triclinic BiCl6Hf (P-1, No. 2); r²SCAN+rVV10; highest ²⁰⁹Bi NQR frequency: 259.0 MHz